The (100) surface of Zr2VAl3 in Cmcm was studied in r²SCAN, where its surface energy per unit area equals 1.97 J m⁻².
Within r²SCAN, the (331) surface of Y2RuRh in Fm-3m is found to have a surface energy per unit area of 1.71 J m⁻².
The (0001) surface of Pt7RhO15F in #144 was studied in r²SCAN, where its surface energy per unit area equals 1.39 J m⁻².
Within r²SCAN, the (114) surface of Nd2CuGa3 in #44 is found to have a surface energy per unit area of 1.24 J m⁻².
The (100) surface of Sc5Bi in #65 (8.9-Å-thick slab) was studied in GGA-PBEsol, where its surface energy per unit area equals 1.13 J m⁻².
The (221) surface of HfNi4As2 in #136 (spin-paired calculation) was studied in r²SCAN, where its surface energy per unit area equals 1.53 J m⁻².
Within r²SCAN, the (001) surface of Li5TiAs3 in #14 is found to have a surface energy per unit area of 0.60 J m⁻².
Within r²SCAN, the (10-11) surface of Zr5AlSn3 in #193 (terminated by a half-occupied layer of Al over Zr) is found to have a surface energy per unit area of 1.73 J m⁻².
Within r²SCAN+rVV10, the (001) surface of Nb(S2)(P2S6) in Cmce (ending in S over 2 S) is found to have a surface energy per unit area of 0.10 J m⁻².
Within GGA-PBEsol, the (010) surface of AuCuF6 in #14 (8.3-Å-thick slab) is found to have a surface energy per unit area of 0.46 J m⁻².
Within r²SCAN, the (01-12) surface of HgNi3O4 in #164 is found to have a surface energy per unit area of 0.81 J m⁻².
Within r²SCAN, the (10-10) surface of Y8CuAl3 in #186 (terminated by a half-occupied layer of Y over Y) is found to have a surface energy per unit area of 1.24 J m⁻².
Within optB88-vdW, the (100) surface of MgRu2Sn2 in #127 (11.2-Å-thick slab) (remark: doubtful: it includes the strain energy of another functional's geometry) is found to have a surface energy per unit area of 1.67 J m⁻².
Within r²SCAN, the (21-31) surface of MoCr7 in #166 (spin-paired calculation) is found to have a surface energy per unit area of 3.64 J m⁻².
The (110) surface of Na3Ag4Sb4 in #71 was studied in r²SCAN+rVV10, where its surface energy per unit area equals 0.58 J m⁻².
Within r²SCAN+D4, the (0001) surface of BiSe in #166 is found to have a surface energy per unit area of 0.14 J m⁻².
Within r²SCAN, the (110) surface of La2Mg in #139 is found to have a surface energy per unit area of 0.80 J m⁻².
Within r²SCAN, the (11-20) surface of FeCoAl3 in #156 is found to have a surface energy per unit area of 1.61 J m⁻².
Within r²SCAN, the (301) surface of BaNd4Os5Si15 in #79 (remark: perhaps lowered by a distortion) is found to have a surface energy per unit area of 1.51 J m⁻².
Within r²SCAN+rVV10, the (110) surface of Pt2ZnGa in #225 is found to have a surface energy per unit area of 1.15 J m⁻².
The (112) surface of Mn2CoSi in #119 was studied in r²SCAN, where its surface energy per unit area equals 1.74 J m⁻².
The (10-11) surface of ScSnH in #187 was studied in r²SCAN, where its surface energy per unit area equals 1.09 J m⁻².
The (0001) surface of CaCrF6 in #148 (terminated by a half-occupied layer of Ca over 3 F) was studied in r²SCAN+U, where its surface energy per unit area equals 0.39 J m⁻².
Within r²SCAN+rVV10, the (211) surface of Th3P4-type Th3As4 is found to have a surface energy per unit area of 1.39 J m⁻².
Within r²SCAN+rVV10, the (101) surface of BaBAsS4 in Pnma (ending in S over 2 S) is found to have a surface energy per unit area of 0.25 J m⁻².
Within r²SCAN, the (100) surface of Sr2Ga2S5 in Pbca (ending in half a plane of Sr2S2 over Ga, S, S, Ga, S, Sr2S2, S, Ga, S, S, Ga, Sr2S2 and Ga) is found to have a surface energy per unit area of 0.55 J m⁻².
Within GGA-PBEsol, the (110) surface of CaLa4Ag5 in #123 (10.5-Å-thick slab) is found to have a surface energy per unit area of 0.80 J m⁻².
The (100) surface of half-Heusler YPdBi in #216 was studied in r²SCAN, where its surface energy per unit area equals 1.03 J m⁻².
Within r²SCAN, the (211) surface of Th2Cu2Sn in P4/mbm is found to have a surface energy per unit area of 1.23 J m⁻².
Within r²SCAN+rVV10, the (021) surface of Ta2NiSe5 in #63 (terminated by Se over Se, Ta, Ni and Se) is found to have a surface energy per unit area of 0.36 J m⁻².
The (100) surface of super-Cmcm InSb was studied in r²SCAN+rVV10, where its surface energy per unit area equals 0.50 J m⁻².
The (311) surface of Ti2MnRh in Fm-3m (no spin) was studied in r²SCAN, where its surface energy per unit area equals 3.04 J m⁻².